Simulation summary

Calculations on Cl8MnRb6 (#225) with r2SCAN+U+rVV10 yield an energy above hull of 36 meV/atom and a density of 2.66 g/cm³.
Calculations on RaMnS2 (Cmcm) with r2SCAN+rVV10 yield an energy above hull of 0.0 meV/atom, a cohesive energy of 4.58 eV/atom, a density of 5.47 g/cm³ and a formation energy with spin-orbit coupling of -1.761 eV/atom.